[r2SCAN+rVV10] tetragonal ZrSiS(001)/hexagonal Ru(0001): ideal work of separation = 2.20 J/m2, minimum interfacial distance = 2.29 Å, contact potential difference Φ(ZrSiS) − Φ(Ru) = -0.288 eV
[r²SCAN] hexagonal Hf4ZnGeC2 (P-6m2, hexagonal), tantalum substitutional on hafnium (site 2 of 2), 1 in every 16 substituted: ΔE_sub = 0.27 eV
[r2SCAN with HSE06 band edges] Ba2AlNbO6 (Fm-3m), O vacancy: spectral width of the emission at T = 300 K (h⁺ capture, initial q = +1) = 0.60 eV
[Boltzmann equation in r2SCAN+U] monoclinic Cu2NiO2 (C2/c, monoclinic) (remark: without scattering by spins): ratio of maximum to minimum directional lattice thermal conductivity at 300 K from the Boltzmann transport equation with r2SCAN+U = 2.70, lattice thermal conductivity along the least conductive direction at 300 K (BTE, r2SCAN+U) = 3.23 W m⁻¹ K⁻¹, average lattice thermal conductivity at 300 K (r2SCAN+U) = 5.50 W m⁻¹ K⁻¹
[r²SCAN] reidite (ZrSiO4): rms displacement of Zr along c at 298 K = 0.051 Å, rms displacement of Zr perpendicular to c at 298 K = 0.053 Å, rms displacement of Si along c at 298 K = 0.058 Å, rms displacement of Si perpendicular to c at 298 K = 0.050 Å, rms displacement of O along c at 298 K = 0.067 Å, rms displacement of O perpendicular to c at 298 K = 0.064 Å
[r2SCAN with HSE06 band edges] rosiaite-type CaSb2O6, antimony vacancy: ZPL energy for hole capture by the -1 charge state = 2.63 eV, relaxation energy E_rel (hole capture, initial charge -1) = 0.94 eV, ⟨ħω⟩ (h⁺ capture, initial q = -1) = 49 meV, classical hole capture barrier (q = -1) = 0.76 eV, luminescence band maximum for radiative capture of a hole by the defect with charge -1 = 1.69 eV, spectral width of the emission at T = 300 K (h⁺ capture, initial q = -1) = 0.59 eV
[r²SCAN] wurtzite GaN (P63mc), Ca on Ga's site: acceptor ionization energy (0/-) = 0.16 eV; vs measured: GaN (P63mc): defect level above the valence band 0.169 eV (for Ca, acceptor, ion-implanted, approximate)
[OFR2] MgHfAg4 (Cmmm): E_f = -0.11 eV atom⁻¹
[HSE] tetragonal ordered In0.5Ga0.5 (P4/mmm, tetragonal) (remark: doubtful): average Fermi velocity = 17.05 10⁵ m/s
[r2SCAN+rVV10] cubic ZrMo2(110)/orthorhombic CaSnO3(100) (remark: this method failed a lab check: work of separation): ideal work of separation = 3.85 J/m2
[r2SCAN+rVV10] rhombohedral GeSb2Te4(0001)/orthorhombic Ca2SnO4(010): ideal work of separation = 0.46 J/m2, minimum interfacial distance = 2.15 Å, interface dipole potential step ΔV = 1.16 eV
[HLE17] tetragonal Cs2GeCl5Br (I4mm, tetragonal), +3% strain along [001], no Poisson relaxation: calculated direct gap Eg,dir = 2.394 eV
[r²SCAN] monoclinic BaRhIn (P21/c, monoclinic): Ba-5d N(EF) per eV per Ba atom = 0.33, Rh-4d N(EF) per eV per Rh atom = 0.44, In-5s N(EF) per eV per In atom = 0.037, In-5p N(EF) per eV per In atom = 0.56
[r²SCAN] Cu0.25Ag0.75GaSe2 (I-42d, tetragonal), random alloy: E_f = -0.54 eV atom⁻¹
[r2SCAN+rVV10] hexagonal Rb2NaP (P63/mmc, hexagonal): shear modulus μ = 11 GPa, Young's modulus E = 27 GPa
[r²SCAN] tetragonal Ti5Ir3 (P4/mmm, tetragonal), (111) facet: surface energy γ = 2.20 J/m2
[r²SCAN] hexagonal Dy3(SeO3)4F (P63mc, hexagonal): E(VB) − E(VB−1) = 0.09 eV
[r²SCAN] tetragonal Cs2AgCaF6 (P4/mmm, tetragonal): average Cs Bader charge = 0.91 e, average Ag Bader charge = 1.23 e, average Ca Bader charge = 1.67 e, average F Bader charge = -0.79 e
[r2SCAN+U] trigonal SrCoRuO6 (P312, trigonal): elastic constant C11 = 233 GPa, elastic constant C12 = 123 GPa, elastic constant C13 = 59.3 GPa, elastic constant C33 = 112 GPa, elastic constant C44 = 39.0 GPa, elastic constant C15 = -18.7 GPa
[r²SCAN] tetragonal La3CrN5 (I4/mcm, tetragonal): energy above the hull (EAH) = 0.0 meV per atom, crystal binding energy relative to isolated atoms = 5.76 eV atom⁻¹, ρ = 6.74 g/cm3
[r²SCAN] hexagonal SrLa5Sn3 (P63/mcm, hexagonal): E_f = -0.72 eV atom⁻¹
[r²SCAN] BiRhTe (Pmn21): elastic constant C44 = 76.1 GPa, elastic constant C55 = 41.0 GPa, elastic constant C66 = 59.6 GPa
[r2SCAN+rVV10] orthorhombic BeAl2O4(010)/SiC(110) (F-43m): ideal work of separation = 2.27 J/m2, minimum interfacial distance = 1.70 Å, interface dipole potential step ΔV = -1.29 eV
[HSE] triclinic C32H26CoF6N4O6 (P-1, triclinic): calculated E_gap = 3.10 eV